Calculated properties

Pd20 Sb7 (R$\bar{3}$) | DFT (r2SCAN) | unit cell volume (hexagonal axes, 81 atoms) 1344 Å³
Mo7 N8 W1 (P3m1) | WC | conventional cell volume 159.8 Å³ | number of formula units Z 1
Mg8 O16 V5 (P1) | DFT (r2SCAN) | unit cell volume (29 atoms) 292.6 Å³
Cl6 Cu2 Pb1 (R3) | r2SCAN+D3(BJ) | cell volume (hexagonal axes) 659.3 Å³ | number of atoms in the cell 27
Al1 Cu1 Ti1 (Imma) | EAM (force field) | unit cell volume (12 atoms) 182.5 Å³
Cr1 Mo1 O6 (Pm) | LDA+U (remark: doubtful: it relaxed to a cell whose proportions differ from the given one's by over 8%) | unit cell volume 108.2 Å³ | number of formula units Z 1
Ca1 Cl1 Cs2 I3 (Immm) | DFT (r2SCAN) | unit cell volume (14 atoms) 652.9 Å³ | volume per atom 46.64 Å³
Ni$_3$Al (trinickel aluminide) (Cmmm) | BEEF-vdW | volume of the conventional unit cell 92.23 Å³ | number of atoms in the cell 8